First-principles data

PBEsol+DMFT run on D019 WCo3 (P63/mmc) finished: γel = 19.044 mJ/(mol K²)
PBEsol+DMFT run on CsRu₂As₂ (I4/mmm, #139) finished: γel = 9.530 mJ/(mol K²)
PBEsol+DMFT run on MoWCr₄ (F4̄3m, #216), (1,1) superlattice finished: γel = 28.050 mJ/(mol K²)
PBEsol+DMFT run on YRuSi (Pnma, #62) finished: γel = 6.174 mJ/(mol K²)